First-principles data

r2SCAN predicts that a Ga3LiNi8O16(001) slab in Pm, No. 6 has an OH adsorption energy (r2SCAN) of 0.54 eV, an OOH adsorption energy (r2SCAN) of 3.58 eV and a ΔEad(OH) − ΔEad(OOH) from DFT with r²SCAN of -3.03 eV.